Computed values

| Formula | Symmetry | Theory | Remark | Result |
|---|---|---|---|---|
| GaBiO3 | R-3c, No. 167 | PBEsol | - | unit-cell volume (hexagonal axes) 347.8 Å³; number of formula units Z 6 |
| Zn2NiLa3 | Pnma, No. 62 | r2SCAN | - | conventional cell volume (24 atoms) 607.7 Å³ |
| AgLaS2O8 | P-3m1, No. 164 | PBEsol | - | unit cell volume 176.2 Å³; number of formula units Z 1 |
| NaMgRhH6 | F-43m | r2SCAN | - | unit-cell volume (Z = 4) 313.9 Å³; volume per atom 8.720 Å³ |
| Cs2TeCl4Br2 | I4/mmm | PET-OMAD-S (machine-learned potential) | - | cell volume V 594.7 Å³; number of formula units Z 2; volume per atom 33.04 Å³ |
| PdB | Pnma, No. 62 | r2SCAN | - | unit cell volume 85.72 Å³; number of formula units Z 4; volume per atom 10.72 Å³ |
| Hg2Cu2O5 | P1, No. 1 | r2SCAN+rVV10 | - | unit cell volume 652.9 Å³; number of atoms in the cell 54 |
| cubic titanium dioxide | Fm-3m, No. 225 | PBE | - | volume of the conventional unit cell (Z = 4) 113.0 Å³ |
| Co5NiO8 | F-43m | PBEsol | doubtful: the cell isn't fully relaxed | cell volume V 505.2 Å³; number of formula units Z 4 |
| LaEuPo2 | P4/mmm | r2SCAN | - | unit cell volume 148.1 Å³; number of atoms in the cell 4 |
| CaBa4Se5 | R-3m, No. 166 | r2SCAN+rVV10 | - | unit-cell volume (hexagonal axes) 1017 Å³; number of formula units Z 3 |
| Ag3NbTe3S | R3m | LDA | - | volume of the conventional unit cell (hexagonal axes, Z = 3) 671.9 Å³; volume per atom 28.00 Å³ |